Calculated properties

compound, symmetry, functional, magnetisation [T], spin polarisation at Fermi level [%]
Ba5GaSi2, I4/mcm, r2SCAN, 0.027, -64
FeCo3Ni8, P-31m, r2SCAN, 1.30, -67